- Mg-Pd-Pt-Al compound MgPdPtAl (space group F-43m, #216): DFT-r2SCAN ε1 at 633 nm -9.1, absorptive part ε2 of the complex permittivity for 633 nm light 5.6
- Y-Ag-Al compound Y2Ag3Al5 (space group Ibam, #72): DFT-r2SCAN ε1 at 633 nm 0.61, absorptive part ε2 of the complex permittivity for 633 nm light 15
- RhPd2Au (space group R-3m): DFT-r2SCAN ε1 at 633 nm -15, absorptive part ε2 of the complex permittivity for 633 nm light 23
- Sc-Pd-Pt-Cu compound ScPdPtCu (space group I-4m2, #119): DFT-r2SCAN ε1 at 633 nm -1.1, absorptive part ε2 of the complex permittivity for 633 nm light 27
- La2RuRh4B4 (space group Fmmm): DFT-r2SCAN ε1 at 633 nm 5.5, absorptive part ε2 of the complex permittivity for 633 nm light 27
- Pd-Au-Sn compound Pd8AuSn6 (space group R-3, #148): DFT-r2SCAN ε1 at 633 nm -8.8, absorptive part ε2 of the complex permittivity for 633 nm light 13
- Ti-Ga-Al compound TiGaAl (space group I41/amd, #141): DFT-r2SCAN ε1 at 633 nm 0.73, absorptive part ε2 of the complex permittivity for 633 nm light 21
- Ca-Au-Sn compound CaAuSn (space group Imm2, #44): DFT-r2SCAN ε1 at 633 nm 7.6, absorptive part ε2 of the complex permittivity for 633 nm light 19
- Y-Zr compound YZr5 (space group Amm2, #38): DFT-r2SCAN ε1 at 633 nm -2.3, absorptive part ε2 of the complex permittivity for 633 nm light 28
- calcium iridium silicide (CaIr3Si7) (space group R-3c, #167): DFT-r2SCAN ε1 at 633 nm 16, absorptive part ε2 of the complex permittivity for 633 nm light 13
- La-Mg-Rh-Ga compound LaMgRh2Ga2 (space group P-3m1, #164): DFT-r2SCAN ε1 at 633 nm -5.6, absorptive part ε2 of the complex permittivity for 633 nm light 16
- Y6InP2S3 (space group C2/m, #12): DFT-r2SCAN ε1 at 633 nm 0.98, absorptive part ε2 of the complex permittivity for 633 nm light 7.4